First-principles data

## cubic K2SiH6 (Fm-3m)
DFT (r2SCAN) results
H2 removal energy averaged over the entire H2 content: 0.66 eV per molecule
relative mass loss Δm/m_0 on full H2 removal: 5.38 %